First-principles data

Compound & Symmetry & Functional & Result \\
\hline
hexagonal AuNdSb & P63/mmc & r²SCAN & percentage of solar radiation absorbed by an opaque slab 48 %; fraction of daylight transmitted by a 10-nm-thick film 20 %; hyperbolic spectral bandwidth Δ(ħω) 0.00 eV; mean imaginary dielectric constant ε₂ due to interband transitions at wavelengths of 800 to 2500 nm 22 \\
hexagonal Au2SbSn & P-6m2 & vdW-DF2 & cell volume per atom 28.5 Å³ per atom \\